First-principles data

Task: estimate the r2SCAN+SOC result for Ta replacing Mo (TaMo) in Mo3Ir (space group Pm-3n) (16.7% Ta).
Answer: density of states within about 0.4 eV of the Fermi level 0.985 states/eV per atom

Task: estimate the DFT (r2SCAN) result for Sr3Zn4Al4 (space group I-43m).
Answer: quadrupole coupling size (Zn) 4.96 MHz, highest NQR line (Zn) 1.49 MHz, field gradient Vzz (Al) 0.49 ×10²¹ V/m², field gradient's asymmetry (Al) 0.00, quadrupole coupling size (Al) 1.72 MHz and highest NQR line (Al) 0.517 MHz

Task: estimate the r2SCAN with spin–orbit coupling result for n-type carriers in LaYCu2O2Se2 (space group P4mm).
Answer: highest power factor over relaxation time (with a coefficient of at least 100 microvolt per K, 300 K) 2.4 ×10¹⁰ W/(m K² s) and highest power factor over relaxation time (with a coefficient of at least 100 microvolt per K, 600 K) 26 ×10¹⁰ W/(m K² s)

Task: estimate the hybrid DFT (HSE06) result for NaLiRaSnSe4 (space group I-4) (-2.4% biaxial strain in the (001) plane).
Answer: strain normal to the (001) plane 2.920 %

Task: estimate the r2SCAN+rVV10 with HSE06 band edges result for Hf2N2S (0001) on top of PbI2 (0001) [4H polytype].
Answer: valence offset (film less substrate) 0.46 eV

Task: estimate the r2SCAN with HSE06 band edges result for Ca replacing La (CaLa) in SrLaMgTaO6 (space group Pc).
Answer: emission width at 300 K (electron capture at charge 0) 0.73 eV

Task: estimate the HSEsol result for Rb2AuCl (space group Fm-3m) (remark: without LO-TO splitting).
Answer: highest zone-center phonon frequency 82 cm-1

Task: estimate the DFT (r2SCAN) result for Ca2MgSn8 (space group P4/mmm).
Answer: resistivity times mean free path along worst axis 15.4 ×10⁻¹⁶ Ω m²

Q: What does DFT (r2SCAN) give for TlNbWO6 (space group Imma)?
A: The electrons per atom (filled shells, Tl 6s) is 1.9, the band centre from the valence band top (filled shells, Tl 6s) is -2.89 eV, the electrons per atom (filled shells, Tl 6p) is 0.3, the band centre from the valence band top (filled shells, Tl 6p) is -2.45 eV, the electrons per atom (filled shells, Nb 4d) is 2.5 and the band centre from the valence band top (filled shells, Nb 4d) is -3.40 eV.

Q: What does r2SCAN+rVV10 give for RbKPb2Bi2 (space group Imm2)?
A: The states at the Fermi level per eV per atom of its element (Pb 6s) is 0.027, the states at the Fermi level per eV per atom of its element (Pb 6p) is 0.26, the states at the Fermi level per eV per atom of its element (Bi 6s) is 0.020 and the states at the Fermi level per eV per atom of its element (Bi 6p) is 0.25.

Task: estimate the DFT (r2SCAN) result for TiZn2In (space group P4/mmm).
Answer: shear modulus 65 GPa and Young's modulus 161 GPa

Task: estimate the DFT (r2SCAN) result for Mn2Co3Si (20-23) (space group P6_3/mmc).
Answer: surface energy 2.2 J/m2